DFT results

Within HSE, the (010) surface of K$_2$Fe(SO$_4$)F$_3$ [Pbcn] (2 O termination above S, 2 O, 2 K, F and 2 F, from the bulk band edges) is found to have an E$_{vac}$ − E$_{CBM}$ of 4.76 eV.
The (310) surface of Ba$_2$CaMgAl$_2$F$_{14}$ [C2/c] (half a plane of F termination above 3 F, half a plane of F and 2 F, from the bulk band edges) was studied in r²SCAN, where its E$_{vac}$ − E$_{CBM}$ equals 0.90 eV.
The (0001) surface of SrIr$_2$O$_6$ [P$\bar{3}$1m] (half a plane of Sr termination above 3 O, from the bulk band edges) was studied in HSE, where its E$_{vac}$ − E$_{CBM}$ equals 2.47 eV.
Within TM, the (111) surface of K2PtCl6-type rubidium hafnium chloride (thickness t = 11.7 Å) is found to have an E$_{vac}$ − E$_{CBM}$ of 2.66 eV.
Within HSE, the (001) surface of Cu4In3AlSe8 [P1] (ending in Se over In and Se, from the bulk band edges) is found to have an E$_{vac}$ − E$_{CBM}$ of 4.70 eV.
Within HSE, the (10$\bar{1}$1) surface of C40 tungsten disilicide (2 Si termination above Si, from the bulk band edges) is found to have an E$_{vac}$ − E$_{CBM}$ of 4.26 eV.
The (001) surface of Cs$_4$PbO$_3$ [P2$_1$] (Cs termination above 2 Cs, from the bulk band edges) was studied in HSE (remark: The ionisation energy lies outside the usual range, so it may be wrong), where its E$_{vac}$ − E$_{CBM}$ equals -0.85 eV.
Within HSE, the (010) surface of Pr$_3$AsS$_5$Cl$_2$ [Cc] (2 Cl termination above 3 Pr, As and 2 S, from the bulk band edges) (remark: 4f levels left out) is found to have an E$_{vac}$ − E$_{CBM}$ of 3.04 eV.
The (132) surface of Cd4BeSe5 [I-4] (ending in Se over Cd4BeSe3, from the bulk band edges) was studied in HSE, where its E$_{vac}$ − E$_{CBM}$ equals 4.34 eV.
Within HSE, the (20$\bar{1}$) surface of Sb$_2$Te$_5$ [C2/m] (Te termination above Te and Sb, from the bulk band edges) is found to have an E$_{vac}$ − E$_{CBM}$ of 4.27 eV.
The (101) surface of AgGaTeSe [I2$_1$2$_1$2$_1$] (Ag termination above Se, from the bulk band edges) was studied in HSE, where its E$_{vac}$ − E$_{CBM}$ equals 4.28 eV.
Within HSE, the (001) surface of Y$_2$Bi$_2$O$_7$ [P2$_1$] (O termination above Bi, from the bulk band edges) is found to have an E$_{vac}$ − E$_{CBM}$ of 3.97 eV.